Calculated properties

Be15 Cu2 Sc2 (C2/m) by DFT (PBE) → ρ_calc 3.12 g cm⁻³, energy above the lowest-energy combination of other phases 3 meV atom⁻¹, cohesion energy 3.92 eV atom⁻¹, density of states at the Fermi energy 0.31 per eV per atom
Co1 Fe2 N1 Pd1 (Pmma) by DFT (r2SCAN) → ρ_calc 8.59 g cm⁻³, energy above the lowest-energy combination of other phases 36 meV atom⁻¹, cohesion energy 4.72 eV atom⁻¹, density of states at the Fermi energy 0.53 per eV per atom
Co3 Y1 (R-3m) by DFT (PBE) → ρ_calc 7.58 g cm⁻³, energy above the lowest-energy combination of other phases -4 meV atom⁻¹, cohesion energy 4.98 eV atom⁻¹, density of states at the Fermi energy 1.33 per eV per atom
Be2 F3 O3 V1 (C2) by DFT (r2SCAN) → ρ_calc 2.45 g cm⁻³, energy above the lowest-energy combination of other phases 15 meV atom⁻¹, cohesion energy 5.63 eV atom⁻¹
Ca2 Pd1 Te1 (R-3m) by r2SCAN+rVV10 → ρ_calc 4.59 g cm⁻³, energy above the lowest-energy combination of other phases 199 meV atom⁻¹, cohesion energy 3.93 eV atom⁻¹
zirconium diiodide (C2/m) by r2SCAN+D3 → ρ_calc 5.73 g cm⁻³, energy above the lowest-energy combination of other phases 20 meV atom⁻¹
Eu1 Ge1 Ni1 (P2_1/c) by DFT (r2SCAN) → ρ_calc 7.74 g cm⁻³, energy above the lowest-energy combination of other phases -42 meV atom⁻¹, cohesion energy 4.20 eV atom⁻¹, density of states at the Fermi energy 0.57 per eV per atom
Al2 Sr1 Te4 (I422) by r2SCAN+rVV10 → ρ_calc 4.68 g cm⁻³, energy above the lowest-energy combination of other phases 14 meV atom⁻¹, cohesion energy 3.76 eV atom⁻¹
V1 W8 Zr1 (R-3m) by DFT (PBE) → ρ_calc 16.43 g cm⁻³, energy above the lowest-energy combination of other phases 69 meV atom⁻¹, cohesion energy 7.88 eV atom⁻¹, density of states at the Fermi energy 0.49 per eV per atom
Bi1 Pt1 Th1 (F-43m) by DFT (PBEsol) → ρ_calc 13.15 g cm⁻³, density of states at the Fermi energy 1.12 per eV per atom
Y12Ni2Al5 (Immm), no spin by DFT (r2SCAN) → ρ_calc 4.34 g cm⁻³, cohesion energy 4.30 eV atom⁻¹, density of states at the Fermi energy 1.102 per eV per atom
F8 Li1 N2 Na1 W2 (P-4) by DFT (r2SCAN) → ρ_calc 4.60 g cm⁻³, energy above the lowest-energy combination of other phases 29 meV atom⁻¹, cohesion energy 4.93 eV atom⁻¹
LiF (P63/mmc) by DFT (r2SCAN) → ρ_calc 2.60 g cm⁻³, cohesion energy 4.29 eV atom⁻¹; vs measured: LiF (Fm-3m): cohesive energy 849 kJ/mol (enthalpy of atomization); LiF (phase not stated): density 2.64 g/cm³ (single crystal, 4 K)
Cu1 K1 S2 Te1 Th1 (Cmcm) by DFT (r2SCAN) → ρ_calc 4.91 g cm⁻³, energy above the lowest-energy combination of other phases 9 meV atom⁻¹, cohesion energy 4.66 eV atom⁻¹
B1 Co1 Cr1 (Pnma) by DFT (PBE) → ρ_calc 7.47 g cm⁻³, energy above the lowest-energy combination of other phases 23 meV atom⁻¹, cohesion energy 5.46 eV atom⁻¹, density of states at the Fermi energy 0.54 per eV per atom
Br2 F4 K1 Rb1 (P4/mmm) by DFT (r2SCAN) → ρ_calc 3.34 g cm⁻³, energy above the lowest-energy combination of other phases 50 meV atom⁻¹, cohesion energy 2.79 eV atom⁻¹
As2 Bi2 Ge2 Se3 (P-3m1) by r2SCAN+D4 → ρ_calc 6.54 g cm⁻³, energy above the lowest-energy combination of other phases 55 meV atom⁻¹, density of states at the Fermi energy 0.02 per eV per atom
Co4 Cs1 P3 (P4mm) by DFT (PBEsol) → ρ_calc 6.02 g cm⁻³, density of states at the Fermi energy 0.49 per eV per atom
C1 N2 Ta1 V2 (P3m1) by DFT (PBEsol) → ρ_calc 9.528 g cm⁻³, average nearest-neighbor distance 2.092 Å, a-axis length 2.830 Å, c-axis length 8.113 Å, ⟨d⟩ from the V site to its 6 NNs 2.082 Å
Na1 S4 Ta2 (Pmm2) by DFT (r2SCAN) → ρ_calc 5.97 g cm⁻³, cohesion energy 5.49 eV atom⁻¹, density of states at the Fermi energy 0.34 per eV per atom
Lu2Co7 (R-3m) by DFT (r2SCAN) → ρ_calc 10.18 g cm⁻³, cohesion energy 4.78 eV atom⁻¹
Au2 Sc2 Tl1 (P4/mbm) by DFT (r2SCAN) → ρ_calc 11.12 g cm⁻³, energy above the lowest-energy combination of other phases -19 meV atom⁻¹, cohesion energy 4.10 eV atom⁻¹, density of states at the Fermi energy 0.45 per eV per atom
Pt2 Si2 Y1 (P4/nmm) by DFT (r2SCAN) → ρ_calc 10.37 g cm⁻³, energy above the lowest-energy combination of other phases -70 meV atom⁻¹, cohesion energy 6.13 eV atom⁻¹, density of states at the Fermi energy 0.44 per eV per atom
rock-salt scandium antimonide by r2SCAN+rVV10 → ρ_calc 5.50 g cm⁻³, cohesion energy 4.64 eV atom⁻¹, density of states at the Fermi energy 0.15 per eV per atom; vs measured: cohesive energy 774 kJ/mol (heats of formation)
Co1 Mn1 Rh1 Zr1 (F-43m) by DFT (r2SCAN) → ρ_calc 8.41 g cm⁻³, cohesion energy 5.27 eV atom⁻¹, density of states at the Fermi energy 0.40 per eV per atom
Br1 Dy2 I1 O2 (Pmma) by DFT (PBE) → ρ_calc 5.58 g cm⁻³, energy above the lowest-energy combination of other phases 630 meV atom⁻¹
FeCoAs (P-62m) by DFT (r2SCAN) → ρ_calc 8.43 g cm⁻³, energy above the lowest-energy combination of other phases 201 meV atom⁻¹, cohesion energy 4.12 eV atom⁻¹, density of states at the Fermi energy 0.28 per eV per atom
L-antimony(III) oxyfluoride by r2SCAN+rVV10 → ρ_calc 4.82 g cm⁻³, cohesion energy 4.09 eV atom⁻¹
B2 C2 Lu1 (Pbam) by DFT (r2SCAN) → ρ_calc 7.38 g cm⁻³, energy above the lowest-energy combination of other phases -11 meV atom⁻¹, cohesion energy 6.90 eV atom⁻¹, density of states at the Fermi energy 0.16 per eV per atom
PtGa2MoO6 (Cmmm) by DFT (r2SCAN) → ρ_calc 8.36 g cm⁻³, cohesion energy 5.01 eV atom⁻¹, density of states at the Fermi energy 0.209 per eV per atom
H2SiO2 (Im-3) by DFT (r2SCAN) → ρ_calc 1.73 g cm⁻³, energy above the lowest-energy combination of other phases 10 meV atom⁻¹, cohesion energy 4.81 eV atom⁻¹
P1 Sr1 (Immm) by DFT (r2SCAN) → ρ_calc 3.27 g cm⁻³, energy above the lowest-energy combination of other phases 64 meV atom⁻¹, cohesion energy 3.78 eV atom⁻¹